Calculations on orthorhombic Rb<sub>2</sub>LiNbO<sub>4</sub> (Cmc2<sub>1</sub>, no. 36) with r2SCAN meta-GGA yield a unit cell volume of 590.1 Å³ and a number of atoms in the cell of 32. With GGA-PBEsol, we obtain for orthorhombic Ca<sub>2</sub>Nb<sub>2</sub>SnGe (Cmcm, no. 63) a conventional cell volume of 545.7 Å³ and a number of formula units Z of 4.